| compound | symmetry | theory | result |
|---|---|---|---|
| RhPd4Pt3 | Pmm2 | r2SCAN | ρλ figure of merit along the worst transport axis 10.1 ×10⁻¹⁶ Ω m²; spin polarisation of the current 16 % |
| ZrFeSi2 | Pnma | r2SCAN | ρλ figure of merit along the worst transport axis 166 ×10⁻¹⁶ Ω m² |
| Ba4Sr3Au | P4/mmm | r2SCAN | ρλ figure of merit along the worst transport axis 177 ×10⁻¹⁶ Ω m²; spin polarisation of the current -16 % |
| Ca4Pd2PtAg | R-3m | r2SCAN | ρλ figure of merit along the worst transport axis 22.0 ×10⁻¹⁶ Ω m² |
| Ag4Al3 | P-1 | r2SCAN | ρλ figure of merit along the worst transport axis 15.5 ×10⁻¹⁶ Ω m² |
| Fe2Ni2Pd3 | C2/m | r2SCAN | ρλ figure of merit along the worst transport axis 13.3 ×10⁻¹⁶ Ω m²; spin polarisation of the current 76 % |
| CeGdPt6 | P4/mmm | r2SCAN | ρλ figure of merit along the worst transport axis 24.4 ×10⁻¹⁶ Ω m² |